Calculated properties

PdSnSb2 (Cmmm) by r2SCAN => minimum optical phonon frequency ω$_{min}$ at the Γ point (imaginary modes negative) 56.35 cm-1
ThSi2-type YSi$_{2}$ (I4$_{1}$/amd, No. 141) by HSE06 => minimum optical phonon frequency ω$_{min}$ at the Γ point (imaginary modes negative) 106.8 cm-1
CuSnBi (P63mc) by PET-OMAD-S (machine-learned potential) => minimum optical phonon frequency ω$_{min}$ at the Γ point (imaginary modes negative) 35.12 cm-1
trigonal GeTe$_{2}$ (P$\bar{3}$m1, No. 164) by optB88-vdW => minimum optical phonon frequency ω$_{min}$ at the Γ point (imaginary modes negative) 102.9 cm-1